Calculated properties

PoI (space group C2/m, no. 12) by r²SCAN+rVV10 → E_f -0.15 eV atom⁻¹
K2LiSb (space group R3m, no. 160) by DFT (LDA) → E_f -0.49 eV atom⁻¹
HfSe2 (space group Pa-3) by DFT (LDA) → E_f -1.08 eV atom⁻¹
Pd3Pt2Cu (space group P4/mmm) by DFT-r2SCAN → E_f -0.06 eV atom⁻¹